Calculated properties

1. GeF2 in P212121: r2SCAN+rVV10 and r2SCAN single-crystal elastic constant C11 23.1 GPa, single-crystal elastic constant C12 20.1 GPa, single-crystal elastic constant C13 7.7 GPa, single-crystal elastic constant C22 46.2 GPa, single-crystal elastic constant C23 10.7 GPa, single-crystal elastic constant C33 40.3 GPa
2. Hf2AlSi2 in Immm: vdW-DF3-opt2 (remark: doubtful: it includes the strain energy of another functional's geometry) heat of formation -0.62 eV atom⁻¹
3. SrGe2 in P-3m1: r2SCAN heat of formation -0.57 eV atom⁻¹
4. UB2O6 in C2, 2D sheet, 1 layer: r2SCAN+D4 surface electron affinity (EA) 5.35 eV